Computed values

Ni2Pd4GaSi5 (space group Pmn21) was studied in r²SCAN, where its volume of the conventional unit cell (Z = 2) equals 335.8 Å³.